1. AcCu<sub>3</sub>Li<sub>4</sub>F<sub>12</sub> [#204]: r2SCAN+U formation energy relative to the convex hull 39 meV atom⁻¹, density of states at the Fermi energy 0.76 per eV per atom, Sommerfeld constant without mass enhancement 36.0 mJ/(mol K²), ρ<sub>calc</sub> 5.29 g cm⁻³, energy of formation including the spin-orbit interaction -2.855 eV/atom
2. Ga<sub>9</sub>Zr<sub>2</sub>Hf [#123]: r2SCAN formation energy relative to the convex hull 43 meV atom⁻¹, energy of cohesion 4.05 eV/atom, density of states at the Fermi energy 0.37 per eV per atom, Sommerfeld constant without mass enhancement 10.6 mJ/(mol K²), ρ<sub>calc</sub> 8.04 g cm⁻³, energy of formation including the spin-orbit interaction -0.441 eV/atom
3. NbV2Ga [P42/mmc], double counting: fixed, bands: pbesol, kelvin: 600: PBEsol+DMFT at 600 K with a fixed double counting magnetic-ion PDOS normalized to the total DOS at the poorer DMFT gap edge (0 when the gap is absent or determined by a wide band) 0.00 %, electronic heat capacity coefficient by DMFT 29.2 mJ/(mol K²)
4. GdIn2O4 [Cm]: PET-OMat, harmonic, at constant volume, on a structure that the potential relaxed and DFT didn't lattice specific heat C<sub>v</sub> at 298 K (harmonic phonons, ML potential) 147.7 J/(mol K)
5. quartz-type gallium phosphate (GaPO4): r2SCAN constant-volume heat capacity at 50 K 18.0 J/(mol K), constant-volume heat capacity at 100 K 40.8 J/(mol K), constant-volume heat capacity at 200 K 73.8 J/(mol K), constant-volume heat capacity at 298 K 95.4 J/(mol K), constant-volume heat capacity at 600 K 127.8 J/(mol K), constant-volume heat capacity at 1000 K 140.4 J/(mol K); vs measured: heat capacity = 92.4 J/(mol K) (alpha-quartz type, single crystal, 298 K)
6. NbTaY<sub>2</sub>Si<sub>2</sub> [#115]: PBEsol+DMFT Sommerfeld coefficient 22.272 mJ/(mol K²)
7. CrAl2 [P6/mmm]: PBEsol+DMFT Sommerfeld coefficient 10.302 mJ/(mol K²)
8. Tl<sub>6</sub>SI<sub>4</sub> [#128]: r2SCAN+rVV10 vib. entropy (50 K) 204 J/(mol K), vib. entropy (100 K) 366 J/(mol K), vib. entropy (200 K) 548 J/(mol K), vib. entropy (298 K) 656 J/(mol K), vib. entropy (600 K) 846 J/(mol K), vib. entropy (1000 K) 987 J/(mol K); vs measured: standard entropy = 672 J/(mol K) (298 K, EMF)
9. monoclinic GeAs [C2/m]: r2SCAN+rVV10 constant-volume heat capacity at 50 K 14.0 J/(mol K), constant-volume heat capacity at 100 K 29.6 J/(mol K), constant-volume heat capacity at 200 K 42.6 J/(mol K), constant-volume heat capacity at 298 K 46.4 J/(mol K), constant-volume heat capacity at 600 K 49.0 J/(mol K), constant-volume heat capacity at 1000 K 49.6 J/(mol K)
10. IrGe<sub>4</sub> [#152]: r2SCAN vib. entropy (50 K) 15.0 J/(mol K), vib. entropy (100 K) 55.5 J/(mol K), vib. entropy (200 K) 123.5 J/(mol K), vib. entropy (298 K) 169.5 J/(mol K), vib. entropy (600 K) 254.0 J/(mol K), vib. entropy (1000 K) 317.0 J/(mol K)
11. Sr2Ca2As2O [I4/mmm]: r2SCAN+rVV10 vib. entropy (50 K) 23.8 J/(mol K), vib. entropy (100 K) 80.5 J/(mol K), vib. entropy (200 K) 172.2 J/(mol K), vib. entropy (298 K) 234.5 J/(mol K), vib. entropy (600 K) 352.1 J/(mol K), vib. entropy (1000 K) 440.3 J/(mol K)
12. L12 CrPd3 [Pm-3m]: r2SCAN formation energy relative to the convex hull 0.0 meV atom⁻¹, energy of cohesion 4.11 eV/atom, density of states at the Fermi energy 1.35 per eV per atom, Sommerfeld constant without mass enhancement 12.76 mJ/(mol K²), ρ<sub>calc</sub> 10.46 g cm⁻³